r²SCAN with HSE06 band edges gives the InGaP2 (110)–Ag interface (remark: this method failed a lab check: a barrier's change between two contacts on one III–V crystal; this method failed a lab check: a barrier's change between two nitrides or other such compounds on Si or Ge) a barrier height Φ_Bn of 1.10 eV and a barrier height Φ_Bp of 0.63 eV.

r²SCAN+rVV10 with HSE06 band edges predicts that the interface between Au (001) and β-NaFeO2-type MgSiN2 (100) has a barrier height Φ_Bn of 3.65 eV.

Experiment gives In on Si a Schottky barrier for electrons of 0.66 eV (n-type Si, electrochemically deposited polycrystalline metal, I-V). r²SCAN with HSE06 band edges predicts that the Si (110)–In interface has a barrier height Φ_Bn of 0.710 eV and a barrier height Φ_Bp of 0.409 eV.

r²SCAN+rVV10 with HSE06 band edges gives the interface between Rh (111) and Al2O3 (01−12) (corundum type) a barrier height Φ_Bn of 4.36 eV.

r²SCAN with HSE06 band edges gives HfSn on O-terminated diamond(001) (remark: this method failed its lab check) a barrier height Φ_Bn of 2.91 eV and a barrier height Φ_Bp of 2.39 eV.

r²SCAN with HSE06 band edges predicts that the BP (001)–WRh3 interface (remark: this method failed its lab check) has a barrier height Φ_Bn of 1.16 eV and a barrier height Φ_Bp of 0.78 eV.

r²SCAN with HSE06 band edges predicts that the ZnO (0001)–ZrGa interface (remark: this method failed its lab check) has a barrier height Φ_Bn of 0.05 eV and a barrier height Φ_Bp of 2.45 eV.

r²SCAN gives F impurity on the O site at the Pt(110)/β-Ga2O3(100) interface (at a coverage of 1.89 × 10¹⁴ atoms cm⁻²) (remark: a lone dopant may differ; an idealized interface; this method failed its lab check on Si and Ge) a Φ_Bn of 0.35 eV and a p-type Schottky barrier height of 2.67 eV.

r²SCAN+rVV10 with HSE06 band edges predicts that the interface between Mg (0001) and cubic perovskite-type KMgF3 (110) has a barrier height Φ_Bn of 2.38 eV.

r²SCAN+rVV10 with HSE06 band edges predicts that the LiPd (10-10) (P-6m2)/LaAlO3 (110) (Pm-3m) interface, fit 2 (remark: this method failed a lab check: a barrier's change between two metals on one substrate) has a barrier height Φ_Bn of 1.30 eV and a barrier height Φ_Bp of 3.57 eV.

r²SCAN+rVV10 with HSE06 band edges gives the Nb5Te4 (100) (I4/m)/Lu2O3 (110) (Ia-3) interface (remark: this method failed a lab check: a barrier's change between two metals on one substrate) a barrier height Φ_Bn of 2.26 eV and a barrier height Φ_Bp of 3.45 eV.

r²SCAN+rVV10 with HSE06 band edges predicts that the Ni3S2 (10-11) (R32)/BaTiO3 (100) (Amm2) interface (remark: this method failed a lab check: a barrier's change between two metals on one substrate) has a barrier height Φ_Bn of 0.58 eV and a barrier height Φ_Bp of 2.93 eV.

r²SCAN+rVV10 with HSE06 band edges gives the CrB4 (101) (Pnnm)/CaO (100) (Fm-3m) interface (remark: this method failed a lab check: a barrier's change between two metals on one substrate) a barrier height Φ_Bn of 2.76 eV and a barrier height Φ_Bp of 2.55 eV.

r²SCAN with HSE06 band edges predicts that HfOs on AlP(001) (remark: this method failed its lab check) has a barrier height Φ_Bn of 0.58 eV and a barrier height Φ_Bp of 1.68 eV.

r²SCAN with hybrid band edges gives amorphous Ga0.9Ti0.1O1.55 on GaN (remark: a learned potential made the glass; this method failed a lab check: barrier for electrons) a conduction-band offset ΔE_c (barrier for electrons) of 0.555 eV.

r²SCAN with HSE06 band edges gives Sr on InAs(110) (remark: this method failed a lab check: a barrier's change between two contacts on one III–V crystal; this method failed a lab check: a barrier's change between two nitrides or other such compounds on Si or Ge) a barrier height Φ_Bn of -0.67 eV and a barrier height Φ_Bp of 0.92 eV.

HSE06 gives NiSi2(110)/Si(110) interface with In substituted for Si (at a coverage of 1.59 × 10¹⁴ atoms cm⁻²) (remark: an idealized interface; the same calculation in r2SCAN failed its lab check) a Φ_Bn of 0.51 eV and a p-type Schottky barrier height of 0.64 eV.

r²SCAN+rVV10 with HSE06 band edges gives the CoB (001) (Pnma)/YAlO3 (110) (Pnma) interface (remark: this method failed a lab check: a barrier's change between two metals on one substrate) a barrier height Φ_Bn of 2.80 eV and a barrier height Φ_Bp of 4.56 eV.

r²SCAN+rVV10 with HSE06 band edges predicts that the interface between Al (001) and calcite-type CaCO3 (10−14) has a barrier height Φ_Bn of 2.72 eV.

Measurements on Mg on SiC (6H) find a Schottky barrier for electrons of 0.33 eV ((000-1) face, n-type, C-face, as-deposited contact). r²SCAN+rVV10 with HSE06 band edges gives Mg(0001) on SiC(110) (zinc blende structure) a barrier height Φ_Bn of 0.66 eV.

r²SCAN with HSE06 band edges gives the GaAs (110)–Er3Si5 interface (remark: this method failed a lab check: a barrier's change between two contacts on one III–V crystal; this method failed a lab check: a barrier's change between two nitrides or other such compounds on Si or Ge; 4f levels left out) a barrier height Φ_Bn of 0.23 eV and a barrier height Φ_Bp of 1.00 eV.

r²SCAN predicts that boron impurity on the Si site at the 4H-SiC(0001)/Ti3SiC2(0001) interface (at a coverage of 3.05 × 10¹⁴ atoms cm⁻²) (remark: the cell has a built-in field; a lone dopant may differ; an idealized interface; this method failed its lab check on Si and Ge) has a Φ_Bn of 0.93 eV and a p-type Schottky barrier height of 1.67 eV.

r²SCAN with HSE06 band edges predicts that the CdTe (001)–PdCoO2 interface (remark: this method failed a lab check: a barrier's change between two contacts on one III–V crystal; this method failed a lab check: a barrier's change between two nitrides or other such compounds on Si or Ge) has a barrier height Φ_Bn of 1.11 eV and a barrier height Φ_Bp of 0.130 eV.

r²SCAN with HSE06 band edges gives the CdTe (110)–Gd interface (remark: this method failed a lab check: a barrier's change between two contacts on one III–V crystal; this method failed a lab check: a barrier's change between two nitrides or other such compounds on Si or Ge; 4f levels left out) a barrier height Φ_Bn of -0.10 eV and a barrier height Φ_Bp of 1.35 eV.

r²SCAN+rVV10 with HSE06 band edges predicts that Fm-3m NdSe(100) on Cmcm SnSe(010) (remark: this method failed a lab check: a barrier's change between two metals on one substrate; 4f levels left out) has a barrier height Φ_Bn of -0.35 eV and a barrier height Φ_Bp of 0.84 eV.

r²SCAN+rVV10 with HSE06 band edges gives the interface between Ti (0001) and Sr-terminated orthorhombic perovskite-type SrHfO3 (101) a barrier height Φ_Bn of 1.27 eV.

r²SCAN+rVV10 with HSE06 band edges gives the TiN (100) (Fm-3m)/ZnAl2Te4 (100) (I-4) interface (remark: this method failed a lab check: a barrier's change between two metals on one substrate) a barrier height Φ_Bn of 1.65 eV and a barrier height Φ_Bp of 0.546 eV.

r²SCAN with HSE06 band edges gives the ZnTe (001)–CoAl interface (remark: this method failed a lab check: a barrier's change between two contacts on one III–V crystal; this method failed a lab check: a barrier's change between two nitrides or other such compounds on Si or Ge) a barrier height Φ_Bn of 0.73 eV and a barrier height Φ_Bp of 1.23 eV.

r²SCAN with HSE06 band edges predicts that the GaN (0001)–NbPd3 interface (remark: this method failed its lab check) has a barrier height Φ_Bn of 1.44 eV and a barrier height Φ_Bp of 1.71 eV.

r²SCAN with HSE06 band edges predicts that the 3C-SiC (100)–SrGe interface (remark: this method failed its lab check) has a barrier height Φ_Bn of 0.23 eV and a barrier height Φ_Bp of 2.00 eV.

r²SCAN+rVV10 with HSE06 band edges gives the 1L-WSi2N4/ZrSiS interface (remark: this method failed a lab check: a barrier's change between two contacts, against spectra) a barrier height Φ_Bn of 1.89 eV and a barrier height Φ_Bp of 0.800 eV.

r²SCAN+rVV10 with HSE06 band edges gives the Sn (100) (I41/amd)/BaZrO3 (110) (Pm-3m) interface (remark: this method failed a lab check: a barrier's change between two metals on one substrate) a barrier height Φ_Bn of 0.846 eV and a barrier height Φ_Bp of 3.83 eV.